| compound | space group | theory | result |
|---|---|---|---|
| In₂SbTe | P4/mmm | LDA | unit cell volume 108.9 Å³; number of atoms in the cell 4 |
| La₂Fe₂SiGe₃ | P1 | r2SCAN | cell volume 302.3 Å³; number of formula units Z 2 |
| Mg4IrAg | C2/m | r2SCAN | unit cell volume 215.9 Å³; number of atoms in the cell 12 |
| GeMoO₄ | P-42₁m | r2SCAN | unit cell volume (24 atoms) 246.2 Å³ |
| Cs₂GaAlSe₃S | C2/c | r2SCAN | volume of the unit cell (64 atoms) 1996 Å³; volume per atom 31.18 Å³ |
| MgHg₃SeSTe₂ | Pm | r2SCAN | unit cell volume 246.6 Å³; number of formula units Z 1 |
| VSn | P6/mmm | LAK | cell volume V (Z = 3) 123.6 Å³; volume per atom 20.60 Å³ |
| TiNb₂O₆ | Pmn2₁ | HSEsol | unit cell volume (18 atoms) 198.2 Å³ |
| AgCuReCl₆ | P2₁ | r2SCAN+rVV10 | conventional cell volume (18 atoms) 404.6 Å³ |
| LaScN₂ | P4/mmm | r2SCAN | volume of the conventional unit cell (Z = 1) 61.71 Å³; volume per atom 15.43 Å³ |
| Li2MnNpO6 | P1 | r2SCAN+U | unit cell volume (10 atoms) 109.5 Å³ |
| MgCuO₂ | Amm2 | MACE-MPA-0 (machine-learned potential) | volume of the unit cell 88.95 Å³; number of formula units Z 2 |
| Cs₂Cr₄O₁₃ | P2₁/c | r2SCAN | volume of the unit cell 1373 Å³; number of formula units Z 4 |
| TiW₂ | Fmmm | EAM (force field) | unit-cell volume 197.2 Å³; number of atoms in the cell 12 |
| CrWO₃F₃ | P1 | r2SCAN+U | unit cell volume 104.2 Å³; number of formula units Z 1 |
| KYCdN2 | P-4m2 | AM05 | unit-cell volume (Z = 1) 110.8 Å³ |
| SrCo4B | Pnma | PBE | cell volume V 323.0 Å³; number of atoms in the cell 24 |
| AlBNP | P-6m2 | r2SCAN+D3(BJ) | cell volume V (Z = 1) 58.43 Å³ |
| TiGeSi | C2/c | PBEsol | volume of the unit cell (Z = 4) 176.1 Å³ |
| Ce3TlO | Pm-3m | r2SCAN+rVV10 | unit-cell volume (5 atoms) 120.5 Å³ |
| Al₂CS | R3m | PBEsol | cell volume (hexagonal axes, Z = 3) 184.1 Å³ |
| WMo₂N₃ | P6₃/mmc | PBEsol | volume of the unit cell 118.3 Å³; number of formula units Z 2 |
| PbMoO2S | P4/mmm | PBEsol | unit-cell volume 76.61 Å³; number of atoms in the cell 5 |
| CdSnPAs | I2₁2₁2₁ | PET-OMAD-S (machine-learned potential) | unit cell volume (Z = 4) 423.2 Å³ |
| AuC6 | P6/mmm | PBEsol | unit cell volume (Z = 1) 85.90 Å³ |
| SrAu2Sn2 | P21/m | PBEsol | cell volume V 246.3 Å³; number of formula units Z 2 |
| NbO₂I | Pnma | r2SCAN+D4 | unit cell volume (Z = 4) 313.1 Å³ |
| ZrGe2SSe5 | Cm | r2SCAN+D3(BJ) | unit-cell volume 432.3 Å³; number of formula units Z 2 |
| cubic perovskite BiFeO₃ | - | revPBE | unit cell volume (Z = 1) 59.95 Å³; volume per atom 11.99 Å³ |
| NaBrF₆ | R-3m | AM05 | unit cell volume (hexagonal axes, Z = 3) 348.4 Å³ |
| Hg₄TiGeSe₈ | C2 | PBEsol | unit cell volume 737.8 Å³; number of atoms in the cell 28 |
| W₃Fe | Cmmm | r2SCAN | conventional cell volume 119.7 Å³; number of atoms in the cell 8; volume per atom 14.96 Å³ |